Computed values

* CsRuIO$_{6}$ (P312, #149): r2SCAN meta-GGA magnetization 0.15 T
* Zn$_{2}$MnBr$_{8}$ (C2/m, #12): r²SCAN+U+rVV10 magnetization 0.11 T
* Eu$_{2}$TeF$_{2}$ (I4/mmm, #139): r2SCAN meta-GGA magnetization 1.47 T
* CrCo2Ir (Cmcm): r2SCAN meta-GGA magnetization 0.23 T, Fermi-level spin polarization -46 %